## TaO₄Cl in Cc, no. 9
r2SCAN+rVV10 results
static dielectric constant ε0: 28.5

## γ-HAlO₂ in Cmc2₁, no. 36, (010) plane strained biaxially by +0.8%
PBE+D3(BJ) results
static dielectric constant ε0: 7.9

## ScGa₂InN₄ in P3m1, no. 156
PBEsol results
remark: doubtful
static dielectric constant ε0: 12.3

## rock-salt BaSe in Fm-3m, +1.5% biaxial strain in the (001) plane
PBEsol results
static dielectric constant ε0: 14.5
experimental value: unstrained BaSe (Fm-3m): static permittivity = 10.7

## YGa₂N₃ in I-4m2, no. 119
PBEsol results
static dielectric constant ε0: 12.8

## CdNa₄Sb₂ in R-3m, no. 166
r2SCAN+rVV10 results
static dielectric constant ε0: 9.1

## RbK2Ba3P3 in Amm2
r2SCAN+rVV10 results
static dielectric constant ε0: 35.1

## trirutile-type Li₂GeF₆
r2SCAN results
static dielectric constant ε0: 6.1

## LuCsS₂ in P-3m1, no. 164
r2SCAN results
static dielectric constant ε0: 12.1

## dolomite-type SrB₂SnO₆
PBE results
static dielectric constant ε0: 9.6

## Pt₂KS₃ in R-3m, no. 166
PBEsol results
remark: doubtful
static dielectric constant ε0: 11.6

## ScInN2 in R-3m
PBEsol results
static dielectric constant ε0: 42.6

## Al₂GaYN₄ in Cm, no. 8, at the lattice parameters of InGaAl₂N₄
PBEsol results
static dielectric constant ε0: 10.6

## La2Cl3I3 in Amm2
PBE+D3(BJ) results
static dielectric constant ε0: 11.3

## B3 BeSe
r2SCAN results
static dielectric constant ε0: 7.5

## wurtzite SiC, (10-10) plane strained biaxially by -1.5%
PBEsol results
static dielectric constant ε0: 10.5
experimental value: unstrained SiC (phase not stated): static permittivity = 9.6 (table mostly at 300 K)

## NaBP2O7 in Aem2
r2SCAN+rVV10 results
static dielectric constant ε0: 4.0

## Pb₃CdF₈ in Pm-3m, no. 221
PBE results
static dielectric constant ε0: 22.8

## CdS in P6₃/mmc, no. 194
PBEsol results
remark: doubtful
static dielectric constant ε0: 29.8
experimental value: CdS (P63mc): static permittivity = 9.53 (compressional-mode transducer orientation)

## HfGeO4 in I41/a
r2SCAN results
static dielectric constant ε0: 16.2

## Pd₃Cs₂Se₄ in Fmmm, no. 69
r2SCAN+rVV10 results
static dielectric constant ε0: 9.3
experimental value: Pd3Cs2Se4 (monoclinic, Cs2Pd3S4 type, C2/m): static permittivity = 8 (approximate value)

## WLa₂O₆ in P2₁2₁2₁, no. 19
r2SCAN results
static dielectric constant ε0: 21.8

## BiBO₃ in R3, no. 146
HSE06 results
static dielectric constant ε0: 11.2

## CoVSi in F-43m, no. 216
PBE results
remark: doubtful
static dielectric constant ε0: 43.4

## rhombohedral Al₄C₃ in R-3m, no. 166, (0001) biaxial strain, ε∥ = +3%, ε⊥ = 0
PBEsol results
static dielectric constant ε0: 20.1

## nordenskiöldine (CaSnB₂O₆)
r2SCAN results
static dielectric constant ε0: 8.5

## NaSbO₂ in C2/c, no. 15
PBEsol results
remark: doubtful
static dielectric constant ε0: 15.2

## Cu2AlGaS4 in I-4, -3% biaxial strain in the (001) plane
r2SCAN+D4 results
static dielectric constant ε0: 8.7

## β-Si₃N₄ in P6₃/m, no. 176, starting from the P63 structure
PBE results
static dielectric constant ε0: 8.1
experimental value: static permittivity = 7.9 (ceramic, hot-pressed, at 10 GHz)

## TiSi₃O₈ in C2/m, no. 12
PBE results
static dielectric constant ε0: 27.9

## cubic Na₃PSe₄ in I-43m, no. 217
r2SCAN+rVV10 results
static dielectric constant ε0: 10.6

## PbBr₂Cl₂ in C2/m, no. 12
r2SCAN+rVV10 results
static dielectric constant ε0: 20.6